Computed values

NbS3 (space group P21/c), Br(S), 4e site (0.13, 0.07, 0.92) by r2SCAN+rVV10 with HSE06 band edges => PL band width W(300 K) for hole capture by the -1 state 0.21 eV